DFT results

* hexagonal BaSn3O4 [P-62c]: PBEsol, with HSE06's band energies n-type weighted mobility μ_n(m_d*/m_0)^(3/2) 21 cm2/V·s, electron mobility along the c axis 32 cm2/V·s